First-principles data

Within PBEsol, zinc blende AlP (-0.5% biaxial strain in the (001) plane) (remark: without LO-TO splitting) is found to have a maximum zone-center phonon frequency (no LO-TO splitting) of 439 cm^-1. When unstrained AlP (zincblende, F-43m) is measured, the zone-centre TO phonon is 439.4 cm⁻¹ (single crystal).